Calculations on a (1 1 0)-oriented surface of Ir4CoAl5 (space group P4/mmm) (slab thickness = 8.4 Å) with PBEsol+DMFT yield a γ of 15.68 mJ/(mol K²).
With PBEsol+DMFT, we obtain for Sc5Nb2O12 (space group C2/m) (ε_biax = -1% in the (100) plane) a γ of 2.91 mJ/(mol K²).
Calculations on WRu5 (space group P-62m) with PBEsol+DMFT yield a γ of 11.946 mJ/(mol K²).
With PBEsol+DMFT, we obtain for MoWTi2Si4 (space group Pmm2) a γ of 9.776 mJ/(mol K²).
With PBEsol+DMFT, we obtain for Co5Pd (space group P-3m1) a γ of 89.16 mJ/(mol K²).
Calculations on Zr2TiGa2 (space group P4/mbm) with PBEsol+DMFT yield a γ of 26.700 mJ/(mol K²).
Calculations on 1T-palladium diselenide (PdSe2) (space group P-3m1) with PBEsol+DMFT yield a γ of 3.048 mJ/(mol K²).
Calculations on TiSnTe4 (space group P3m1) (at the lattice parameters of ZrSnTe4) with PBEsol+DMFT yield a γ of 6.786 mJ/(mol K²).